Computed values

| crystal | space group | method | remark | net magnetic moment [μB/formula unit] |
|---|---|---|---|---|
| NO₃Br | P2₁/m | r²SCAN+D4 | - | 0.00 |
| ReSeTe | P3̄m1 | rVV10 | another spin order may be lower | 0.69 |
| ScTiCo₂ | P4/mmm | LDA (VWN) | - | 0.00 |
| UHg2 | P6/mmm | hybrid DFT (HSE06) | other calculations of this phase find no net moment | 3.34 |
| CsCl-type YIr | - | DFT (r2SCAN) | the magnetic order is undecided | 0.00 |
| MnNi₃Ga₂ | P3̄m1 | PBEsol+SOC | other calculations of this phase find no net moment | 3.84 |
| CsLiCdSe₂ | I4̄m2 | r²SCAN+rVV10 | - | 0.00 |
| LiZn₂ScS₄ | Pmn2₁ | r²SCAN+rVV10 | - | 0.00 |